amorphous Ge10Sb23Se67 / r2SCAN+rVV10 (remark: a learned potential made the glass; this method failed its lab check; its conductivities tend to be low) / thermal conductivity at 600 K from Allen-Feldman theory 0.151 W/(m·K)
hexagonal intermetallic Ti2RuNiAl2 (P-6m2) / DFT-HSE06 / density of states N(E) averaged over approximately EF ± 0.2 eV 0.501 states/eV per atom